DFT results

[r²SCAN] As4 Ca8 H2 O1 (I4/mmm, No. 139): calculated band gap = 1.5 eV
[r2SCAN+rVV10] Ag1 Ba1 Bi1 (P6_3/mmc, No. 194), (0001) slab, top layer half a layer of Ba, then AgBi: work function = 1.4 eV
[r²SCAN] La1 Pd1 Pt4 (F-43m, No. 216): perceptual lightness L* = 83, colour parameter a* = -5, color parameter b* = 1, CIELAB chroma C* = 5
[r2SCAN+rVV10 shifted to the HSE06 gap] SrSb2F12 (P-1): RI at 589 nm (vibration direction 42° from b) = 1.49, index of refraction at 589 nm along a principal axis tilted 23° from a = 1.50, refractive index n for 589 nm light polarised at 28° to the c axis = 1.51
[GGA-PBEsol] Mg1 Rh6 Si4 (P-6m2, No. 187): lowest zone-center optical phonon frequency (negative if imaginary) = 113.8 cm^-1, basal-plane ρ_e-ph at room temperature = 25.17 μΩ·cm, 300 K lattice-scattering resistivity along c = 20.74 μΩ·cm, λ_e-ph = 0.238, mean free path of electrons at room temperature = 8.934 nm
[r²SCAN] Mg2Co3CrS8 (R-3m): vib. free energy (50 K) = 50 meV per atom, vib. free energy (100 K) = 49 meV per atom, vib. free energy (200 K) = 39 meV per atom, vib. free energy (298 K) = 21 meV per atom, vib. free energy (600 K) = -76 meV per atom, vib. free energy (1000 K) = -262 meV per atom
[r²SCAN] tristrontium tetraphosphate (P-1, No. 2), 300 K: lattice thermal conductivity κ_L = 0.97 W/m-K, isotopically pure lattice thermal conductivity = 0.97 W/m-K, lattice contribution to the thermal conductivity with 100 nm grains = 0.92 W/m-K, phononic thermal diffusivity = 0.48 mm²/s, volumetric heat capacity at constant volume = 2.04 MJ/(m³ K), heat-capacity-weighted phonon–phonon linewidth in per cent of frequency = 4.5
[r²SCAN] Sb4 Ti1 Zr3 (R3, No. 146): Zr 4d PDOS per atom integrated over occupied states = 3.2, mean energy of the filled zirconium 4d states measured from the Fermi level = -2.10 eV, Ti 3d PDOS per atom integrated over occupied states = 2.9, mean energy of the filled titanium 3d states measured from the Fermi level = -1.41 eV, Sb 5s PDOS per atom integrated over occupied states = 1.6, mean energy of the filled antimony 5s states measured from the Fermi level = -9.85 eV
[HSE] Ag1 In1 Ni2 (P4/mmm, No. 123): lowest zone-center optical phonon frequency (negative if imaginary) = 96.92 cm^-1
[r²SCAN] P2 Y1 Zr1 (R-3m, No. 166): formation energy per atom = -1.7 eV atom⁻¹
[HSE] NaGaUO5 (C2/c): calculated band gap = 3.9 eV
[r²SCAN] Er1 Na1 S2 (R-3m, No. 166): mean Bader basin volume V_Bader of Na = 9.2 Å^3, mean Bader basin volume V_Bader of Er = 14.7 Å^3, mean Bader basin volume V_Bader of S = 32.3 Å^3